First-principles data

SrPdAu (space group Imma)
functional: r²SCAN
Pd 4d electron count per atom (filled states): 9.6
mean energy of the filled palladium 4d states measured from the Fermi level: -2.75 eV
Au 5d electron count per atom (filled states): 9.8
mean energy of the filled gold 5d states measured from the Fermi level: -4.91 eV

ScNi2Al4 (space group Pnma)
functional: r²SCAN
Sc 3d electron count per atom (filled states): 2.0
mean energy of the filled scandium 3d states measured from the Fermi level: -2.00 eV
Ni 3d electron count per atom (filled states): 8.9
mean energy of the filled nickel 3d states measured from the Fermi level: -2.29 eV
Al 3p electron count per atom (filled states): 2.3
mean energy of the filled aluminum 3p states measured from the Fermi level: -3.53 eV

Y2Ge2O7 (space group P-1)
functional: r²SCAN
Y 4d electron count per atom (filled states): 1.1
mean energy of the filled yttrium 4d states measured from the valence band edge: -2.75 eV
Ge 4s electron count per atom (filled states): 0.5
mean energy of the filled germanium 4s states measured from the valence band edge: -6.84 eV
Ge 4p electron count per atom (filled states): 1.0
mean energy of the filled germanium 4p states measured from the valence band edge: -3.94 eV

ScZrAu (space group Pnma)
functional: r²SCAN
Sc 3d electron count per atom (filled states): 1.8
mean energy of the filled scandium 3d states measured from the Fermi level: -1.83 eV
Zr 4d electron count per atom (filled states): 3.2
mean energy of the filled zirconium 4d states measured from the Fermi level: -2.32 eV
Au 5d electron count per atom (filled states): 9.4
mean energy of the filled gold 5d states measured from the Fermi level: -5.83 eV

RbAg2Br2Cl (space group P21/m)
functional: r2SCAN+rVV10
Rb 4p electron count per atom (filled states): 6.0
mean energy of the filled rubidium 4p states measured from the valence band edge: -9.62 eV
Ag 4d electron count per atom (filled states): 9.9
mean energy of the filled silver 4d states measured from the valence band edge: -2.47 eV
Br 4p electron count per atom (filled states): 5.5
mean energy of the filled bromine 4p states measured from the valence band edge: -1.98 eV

LaRu2IrB2 (space group Cmmm)
functional: r²SCAN
La 5d electron count per atom (filled states): 2.1
mean energy of the filled lanthanum 5d states measured from the Fermi level: -2.84 eV
La 4f electron count per atom (filled states): 0.3
mean energy of the filled lanthanum 4f states measured from the Fermi level: -1.64 eV
Ir 5d electron count per atom (filled states): 7.8
mean energy of the filled iridium 5d states measured from the Fermi level: -3.25 eV

AgPd2F11 (space group Ibam)
functional: r2SCAN+rVV10
Ag 4d electron count per atom (filled states): 9.2
mean energy of the filled silver 4d states measured from the valence band edge: -3.16 eV
Pd 4d electron count per atom (filled states): 7.5
mean energy of the filled palladium 4d states measured from the valence band edge: -3.77 eV
F 2p electron count per atom (filled states): 5.5
mean energy of the filled fluorine 2p states measured from the valence band edge: -2.83 eV

BiPdF6 (space group Fm-3m)
functional: r²SCAN
F 2p electron count per atom (filled states): 5.6
mean energy of the filled fluorine 2p states measured from the Fermi level: -4.20 eV

La2PtSe (space group R-3m)
functional: r2SCAN+rVV10
La 5d electron count per atom (filled states): 2.0
mean energy of the filled lanthanum 5d states measured from the Fermi level: -2.95 eV
La 4f electron count per atom (filled states): 0.2
mean energy of the filled lanthanum 4f states measured from the Fermi level: -2.68 eV
Pt 5d electron count per atom (filled states): 8.9
mean energy of the filled platinum 5d states measured from the Fermi level: -3.75 eV

Mg2Ru2Ga (space group P4/mbm)
functional: r²SCAN
Ru 4d electron count per atom (filled states): 7.7
mean energy of the filled ruthenium 4d states measured from the Fermi level: -2.16 eV
Ga 4s electron count per atom (filled states): 1.3
mean energy of the filled gallium 4s states measured from the Fermi level: -6.66 eV
Ga 4p electron count per atom (filled states): 2.5
mean energy of the filled gallium 4p states measured from the Fermi level: -2.89 eV

LaCoSn2 (space group Pnma)
functional: r²SCAN
La 5d electron count per atom (filled states): 2.2
mean energy of the filled lanthanum 5d states measured from the Fermi level: -2.23 eV
La 4f electron count per atom (filled states): 0.2
mean energy of the filled lanthanum 4f states measured from the Fermi level: -1.34 eV
Co 3d electron count per atom (filled states): 7.9
mean energy of the filled cobalt 3d states measured from the Fermi level: -1.93 eV

Cu2HgI2Cl2 (space group P2)
functional: r2SCAN+rVV10
Cu 3d electron count per atom (filled states): 9.8
mean energy of the filled copper 3d states measured from the valence band edge: -1.15 eV
Hg 5d electron count per atom (filled states): 10
mean energy of the filled mercury 5d states measured from the valence band edge: -7.30 eV
I 5p electron count per atom (filled states): 5.4
mean energy of the filled iodine 5p states measured from the valence band edge: -3.31 eV

CsRe(PO4)2 (space group P-3)
functional: r²SCAN
Cs 5p electron count per atom (filled states): 6.0
mean energy of the filled cesium 5p states measured from the valence band edge: -6.82 eV
Re 5d electron count per atom (filled states): 4.3
mean energy of the filled rhenium 5d states measured from the valence band edge: -4.76 eV
P 3p electron count per atom (filled states): 1.1
mean energy of the filled phosphorus 3p states measured from the valence band edge: -6.62 eV

Ba2NiTaO6 (space group Fm-3m)
functional: r2SCAN+U
Ba 5p electron count per atom (filled states): 5.9
mean energy of the filled barium 5p states measured from the Fermi level: -10.10 eV
Ni 3d electron count per atom (filled states): 8.1
mean energy of the filled nickel 3d states measured from the Fermi level: -3.17 eV
Ta 5d electron count per atom (filled states): 2.5
mean energy of the filled tantalum 5d states measured from the Fermi level: -3.43 eV

TaSe4 (space group P4/mcc)
functional: r²SCAN
Ta 5d electron count per atom (filled states): 3.9
Se 4p electron count per atom (filled states): 4.2
mean energy of the filled selenium 4p states measured from the Fermi level: -3.86 eV

Fr3Y(AsO4)2 (space group P-3m1)
functional: r²SCAN
Y 4d electron count per atom (filled states): 1.2
mean energy of the filled yttrium 4d states measured from the valence band edge: -2.87 eV
As 4s electron count per atom (filled states): 0.5
mean energy of the filled arsenic 4s states measured from the valence band edge: -7.76 eV
As 4p electron count per atom (filled states): 1.2
mean energy of the filled arsenic 4p states measured from the valence band edge: -4.17 eV

C12H8CuN8NiO4 (space group C2/c)
functional: r2SCAN+rVV10
O 2p electron count per atom (filled states): 4.7
mean energy of the filled oxygen 2p states measured from the valence band edge: -4.48 eV
N 2p electron count per atom (filled states): 3.3
mean energy of the filled nitrogen 2p states measured from the valence band edge: -5.09 eV
H 1s electron count per atom (filled states): 0.7
mean energy of the filled hydrogen 1s states measured from the valence band edge: -6.57 eV

Nd3CuGeSe7 (space group P63)
functional: r2SCAN+rVV10
Nd 5d electron count per atom (filled states): 1.9
Cu 3d electron count per atom (filled states): 9.7
mean energy of the filled copper 3d states measured from the valence band edge: -1.74 eV
Ge 4s electron count per atom (filled states): 1.3
mean energy of the filled germanium 4s states measured from the valence band edge: -9.76 eV
Ge 4p electron count per atom (filled states): 2.2

PbAlCl5 (space group C2/c)
functional: r2SCAN+rVV10
Pb 6s electron count per atom (filled states): 2.0
mean energy of the filled lead 6s states measured from the valence band edge: -6.40 eV
Pb 6p electron count per atom (filled states): 1.2
Al 3p electron count per atom (filled states): 1.4
Cl 3p electron count per atom (filled states): 5.5
mean energy of the filled chlorine 3p states measured from the valence band edge: -2.52 eV

Hf6NiSn2 (space group P-62m)
functional: r²SCAN
Sn 5p electron count per atom (filled states): 3.0
mean energy of the filled tin 5p states measured from the Fermi level: -3.03 eV

SrPd7Sb2P2 (space group C2/m)
functional: r²SCAN
P 3p electron count per atom (filled states): 3.8
mean energy of the filled phosphorus 3p states measured from the Fermi level: -4.31 eV

Y3Ga8Al3 (space group Immm)
functional: r²SCAN
Y 4d electron count per atom (filled states): 2.2
mean energy of the filled yttrium 4d states measured from the Fermi level: -2.76 eV
Ga 4s electron count per atom (filled states): 1.0
mean energy of the filled gallium 4s states measured from the Fermi level: -7.22 eV
Ga 4p electron count per atom (filled states): 2.2
mean energy of the filled gallium 4p states measured from the Fermi level: -4.02 eV

Ti3VZn2 (space group P4/mmm)
functional: r²SCAN
Ti 3d electron count per atom (filled states): 3.1
mean energy of the filled titanium 3d states measured from the Fermi level: -1.41 eV
V 3d electron count per atom (filled states): 3.9
mean energy of the filled vanadium 3d states measured from the Fermi level: -1.68 eV
Zn 3d electron count per atom (filled states): 9.9
mean energy of the filled zinc 3d states measured from the Fermi level: -7.23 eV

CmZrO4 (space group R-3m)
functional: r²SCAN
Cm 6d PDOS per atom integrated over occupied states: 1.3
occupied Cm 6d band center relative to the VBM: -3.64 eV
Cm 5f PDOS per atom integrated over occupied states: 6.8
occupied Cm 5f band center relative to the VBM: -1.77 eV
Zr 4d electron count per atom (filled states): 1.7
mean energy of the filled zirconium 4d states measured from the valence band edge: -3.52 eV

Bi2MnSe4 (space group C2/m)
functional: r2SCAN+rVV10
Bi 6s electron count per atom (filled states): 2.0
mean energy of the filled bismuth 6s states measured from the valence band edge: -10.75 eV
Bi 6p electron count per atom (filled states): 2.3
Mn 3d electron count per atom (filled states): 5.3
mean energy of the filled manganese 3d states measured from the valence band edge: -3.11 eV
Se 4p electron count per atom (filled states): 4.7

GeS (space group P4/nmm)
functional: r2SCAN+rVV10
Ge 4s electron count per atom (filled states): 1.9
mean energy of the filled germanium 4s states measured from the valence band edge: -7.02 eV
Ge 4p electron count per atom (filled states): 1.8
S 3p electron count per atom (filled states): 4.5
mean energy of the filled sulfur 3p states measured from the valence band edge: -3.85 eV

La3TeS2 (space group P-3m1)
functional: r2SCAN+rVV10
La 5d electron count per atom (filled states): 2.1
La 4f electron count per atom (filled states): 0.2
mean energy of the filled lanthanum 4f states measured from the Fermi level: -2.25 eV
Te 5s electron count per atom (filled states): 1.6
mean energy of the filled tellurium 5s states measured from the Fermi level: -12.06 eV
Te 5p electron count per atom (filled states): 4.4

LiAc2SbS6 (space group P21/c)
functional: r²SCAN
S 3p electron count per atom (filled states): 4.7
mean energy of the filled sulfur 3p states measured from the valence band edge: -1.63 eV

HfNiGa (space group P-62m)
functional: r²SCAN
Ga 4p electron count per atom (filled states): 2.5
mean energy of the filled gallium 4p states measured from the Fermi level: -3.28 eV

CeAg2TeO6 (space group R-3)
functional: r²SCAN
Ag 4d electron count per atom (filled states): 9.9
mean energy of the filled silver 4d states measured from the valence band edge: -1.43 eV
Ce 5d electron count per atom (filled states): 1.5
mean energy of the filled cerium 5d states measured from the valence band edge: -3.78 eV
Ce 4f electron count per atom (filled states): 0.9
mean energy of the filled cerium 4f states measured from the valence band edge: -1.87 eV

PBr7 (space group Pnma)
functional: r2SCAN+rVV10
P 3p electron count per atom (filled states): 2.7
Br 4p electron count per atom (filled states): 5.1
mean energy of the filled bromine 4p states measured from the valence band edge: -2.39 eV

CaPtZn2Ge (space group Imm2)
functional: r²SCAN
Pt 5d electron count per atom (filled states): 9.2
mean energy of the filled platinum 5d states measured from the Fermi level: -3.41 eV
Zn 3d electron count per atom (filled states): 10
mean energy of the filled zinc 3d states measured from the Fermi level: -7.53 eV
Ge 4s electron count per atom (filled states): 1.7
mean energy of the filled germanium 4s states measured from the Fermi level: -8.99 eV